First-principles data

At the r2SCAN, Reuss's bound at 300 K level, Mn(SeO3)2 (P2_1/c) shows a r2SCAN Reuss-averaged bulk modulus at 300 K of 36.3 GPa.
At the r²SCAN level, Zr6GaC4 (Cmcm) (remark: the magnetic order is undecided) shows a total magnetic moment per atom of 0.03 μB per atom.